{"formula": "Ga1 Os1 Th1 Y1", "sg": "Amm2", "xc": "r2SCAN meta-GGA", "resistivity × MFP, worst axis [×10⁻¹⁶ Ω m²]": 27.0}
{"formula": "glassy IGZO (Zn:In:Ga = 49:35:16)", "xc": "r²SCAN+rVV10", "remark": "a learned potential made the glass", "clamped-ion relative permittivity": 4.36, "relative permittivity εr (static)": 15.1}
{"formula": "Pd15 Sn4 Ti1", "sg": "P4/mmm", "xc": "r2SCAN meta-GGA", "unscreened free-carrier plasma energy ħω_p [eV]": 2.08, "minimum Drude plasma frequency over polarization directions [eV]": 1.55, "plasmonic quality factor −ε1/ε2 at 633 nm": 0.22, "solar absorptance αs (opaque) [%]": 36, "visible light transmission (VLT) through a 10 nm film [%]": 14, "bandwidth of hyperbolic dispersion [eV]": 0.00}
{"formula": "(11-20) rhombohedral LaGaO3 surface", "sg": "R-3c", "case": "terminated by 2 O over O, from the bulk band edges", "xc": "HSE06 hybrid DFT", "conduction band minimum below the vacuum level [eV]": 1.91}
{"formula": "F1 P1 S3", "sg": "Pc", "xc": "r²SCAN and r²SCAN+rVV10", "remark": "signs depend on the cell's orientation", "lattice-mediated part of the Pockels coefficient r11 [pm/V]": -4.33, "lattice-mediated part of the Pockels coefficient r21 [pm/V]": 1.06, "lattice-mediated part of the Pockels coefficient r42 [pm/V]": 1.83, "lattice-mediated part of the Pockels coefficient r33 [pm/V]": -0.39, "lattice-mediated part of the Pockels coefficient r51 [pm/V]": -0.55, "lattice-mediated part of the Pockels coefficient r62 [pm/V]": -0.01}
{"formula": "F2 Fe3 H4 K1 O12 P3", "sg": "C2/c", "xc": "r²SCAN+U", "effective electron mass in the b direction [m₀]": 28}
{"formula": "Si2 V5 W1", "sg": "P-4m2", "xc": "r2SCAN meta-GGA", "imaginary part of the interband dielectric function at 0.5 eV": 68, "imaginary part of the interband dielectric function at 0.75 eV": 54, "imaginary part of the interband dielectric function at 1 eV": 46, "imaginary part of the interband dielectric function at 1.25 eV": 45, "imaginary part of the interband dielectric function at 1.5 eV": 36, "imaginary part of the interband dielectric function at 2 eV": 30}
{"formula": "tetragonal AlGaAs2(100) [zincblende (110)] on top of tetragonal Ga2Te5(121)", "xc": "r²SCAN+rVV10 with HSE06 band edges", "valence band lineup (AlGaAs2 measured from Ga2Te5) [eV]": -0.0702, "conduction band lineup (AlGaAs2 measured from Ga2Te5) [eV]": 0.185}